| Formula | Space group | System | Method | Remark | Result |
|---|---|---|---|---|---|
| GeAsP | P2_1, monoclinic | n-type conduction | HSE06 with spin–orbit coupling | - | highest power factor normalised by the relaxation time at 600 K with a Seebeck coefficient of magnitude no less than 100 microvolts per K 25 ×10¹⁰ W/(m K² s); highest power factor normalised by the relaxation time at 900 K with a Seebeck coefficient of magnitude no less than 100 microvolts per K 50 ×10¹⁰ W/(m K² s) |
| Cu5MgCl12 | C2/m | - | r²SCAN+U+rVV10 | - | Cu–Cl nearest-neighbor distance 2.28 Å; Mg–Cl nearest-neighbor distance 2.41 Å |
| Na6NiBr6Cl2 | Fm-3m, cubic | - | r²SCAN+U+rVV10 | - | electron DOS effective mass 5.0 mₑ; CB effective density of states at 300 K 2.8e+20 per cm³; gap to the next-higher conduction band in the same spin channel 0.01 eV; effective mass of holes 2.8 mₑ; mh* (DOS) 3.4 mₑ; effective valence band density of states (300 K) 1.5e+20 per cm³ |
| KLaAu2Bi2 | P-3m1 | - | r²SCAN+rVV10 | - | volume per atom 31 Å³ per atom |
| Cs2Zn3SnP4 | Ibam, orthorhombic | (123) surface | DFT (r2SCAN) | - | surface energy 0.3 J/m2 |
| Li2GeF6 | P321, trigonal | - | DFT-PBEsol | doubtful | direction-averaged hole mass mh (harmonic mean) 5.646 mₑ |
| PtGa2–GaN(0001) interface | - | - | r²SCAN with HSE06 band edges | this method failed its lab check | φBn 0.89 eV; φBp 2.27 eV |
| CsRbPtH2 | R3m, rhombohedral | vacant Pt site (Va_Pt) | r²SCAN+rVV10 with HSE06 band edges | - | E(+2/+1) - E_VBM 1.06 eV; E_CBM - E(+2/+1) 2.17 eV; E(+1/0) - E_VBM 1.36 eV; E_CBM - E(+1/0) 1.87 eV |
| WRu | Pnma | no spin | DFT (r2SCAN) | - | volume per atom 15 Å³ per atom |
| Y2Pd14B5 | I41/amd | - | DFT (r2SCAN) | - | lightness in the CIE L*a*b* color space 79; a* 0.00; CIE 1976 b* coordinate 5; C* 5 |
| La2NiAlO6 | R-3, rhombohedral | - | PBEsol+U | - | calculated electronic band gap 0.0 eV |
| Sr3FeN3 | Cmcm, orthorhombic | at 300 K | DFT (r2SCAN) | - | ω at 50% κph accumulation 48 1/cm; ω at 90% κph accumulation 138 1/cm |